Simulation summary

We ran LDA on fluorite-type NiSi$_{2}$ (uniaxially strained by -1.5% along [001]) and found that its lowest optical phonon at the zone centre (negative if imaginary) is 314.6 cm⁻¹.